DFT results

At the r²SCAN+rVV10 level, K2Pb2Te2S (C2/m) shows a distance between the nearest lead and sulfur atoms of 2.80 angstrom, a distance between the nearest lead and tellurium atoms of 3.06 angstrom and a distance between the nearest potassium and sulfur atoms of 3.14 angstrom.